First-principles data

## monoclinic Ge4V2O13 (C2, No. 5)
r²SCAN+U results
magnetic moment: 0.00 μB/atom